Compound, Space group, Functional, r2SCAN band gap with spin-orbit coupling [eV]
Rb2MgPo2, Ibam, r²SCAN with spin–orbit coupling, 1.58